r²SCAN+U gives Sr<sub>3</sub>Fe<sub>2</sub>MoO<sub>9</sub> [C2/m] a net moment of 0.00 μB per atom.
r²SCAN+D3(BJ) predicts that a 2D sheet of TaMo<sub>2</sub>S<sub>3</sub>Se<sub>3</sub> [Cm] (2 layers thick) has a cleavage energy of 0.50 J/m².
r2SCAN meta-GGA predicts that Zr<sub>2</sub>Ni<sub>3</sub>Ga<sub>5</sub> [Cmc2<sub>1</sub>] has a plasma frequency of 3.23 eV, a rms Fermi velocity of 4.07 ×10⁵ m/s, a resistivity times mean free path of 20.0 ×10⁻¹⁶ Ω m², a lowest plasma frequency of 1.58 eV, a highest plasma frequency of 4.83 eV and a resistivity times mean free path along best axis of 9.39 ×10⁻¹⁶ Ω m².
r²SCAN with HSE06 band edges gives the point defect Sc<sub>i</sub> in strontium scandate (SrSc<sub>2</sub>O<sub>4</sub>) [Pnma] a transition level above valence band (+3/+2) of 3.70 eV, a transition level below conduction band (+3/+2) of 1.45 eV, a transition level above valence band (+2/+1) of 4.59 eV, a transition level below conduction band (+2/+1) of 0.56 eV, a transition level above valence band (+1/0) of 4.68 eV and a transition level below conduction band (+1/0) of 0.48 eV.
r2SCAN meta-GGA predicts that Ca<sub>2</sub>MnPd<sub>3</sub>Sb<sub>4</sub> [P-4m2] (remark: metallic, and in good metals electrons carry most of the heat) has a bulk over shear modulus of 4.73, a longitudinal sound speed of 3.84 km/s, a transverse sound speed of 1.56 km/s, a mean sound speed of 1.77 km/s, a Debye temperature of 186 K and a minimum lattice thermal conductivity of 0.48 W/(m K).
r²SCAN+rVV10 gives non-crystalline S<sub>50</sub>Sb<sub>33</sub>Se<sub>10</sub>Ge<sub>7</sub> (remark: a learned potential made the glass) a density of 4.02 g/cm³.
HSE06 hybrid DFT predicts that KMnVS<sub>3</sub> [Cmcm] has a calculated least direct gap of 1.26 eV.
r²SCAN+rVV10 gives a TiGe<sub>2</sub>(111)/NaN<sub>3</sub>(11-20) stack a shortest distance across of 2.42 Å and an interface dipole of 0.502 eV.